Simulation summary

We ran r²SCAN+rVV10 on Rh(001) on La2SiO5(100) (X1 oxyorthosilicate structure) and found that its spacing is 2.28 Å.

When ZrAu6Zn in C2/m is calculated with r²SCAN, the mean Bader charge (Zr) is 1.88 e, the mean Bader charge (Au) is -0.42 e and the mean Bader charge (Zn) is 0.66 e.

We ran r²SCAN+D3(BJ) on NbMoWSSe5 in Cm ((001) plane strained biaxially by +1.2%) and found that its computed band gap is 0.0 eV.

We ran r²SCAN+SOC on WMo2STe3Se2 in Cm ((001) plane strained biaxially by +3%) and found that its computed smallest direct gap is 0.940 eV.

When ScCoAl4 in Pmma is calculated with r²SCAN, the unscreened plasma energy of free electrons is 2.35 eV, the least unscreened plasma energy over polarisations is 2.29 eV, the lowest plasmon is 16.09 eV, the plasmonic quality −ε1/ε2 at 633 nm is 0.09, the sunlight absorbed by an opaque piece is 42 % and the daylight through a 10 nm film is 21 %.

When chromium tin fluoride (CrSn2F11) in Iba2 is calculated with r²SCAN+U, the field gradient Vzz (Cr) is 4.78 ×10²¹ V/m², the field gradient's asymmetry (Cr) is 0.60, the quadrupole coupling size (Cr) is 17.3 MHz, the highest NQR line (Cr) is 9.18 MHz, the field gradient Vzz (Sn) is -14.5 ×10²¹ V/m² and the field gradient's asymmetry (Sn) is 0.35.

We ran r²SCAN on the Ca-Ti-Ir compound CaTi2Ir2 in I4/mmm and found that its wavelength (dip in reflectance) is 390 nm and its reflectance (dip in reflectance) is 40 %.

When the Ru-Ti-In compound Ru2TiIn in P4/mmm is calculated with r²SCAN, the permittivity at 633 nm (ε1) is 17 and the permittivity at 633 nm (ε2) is 26.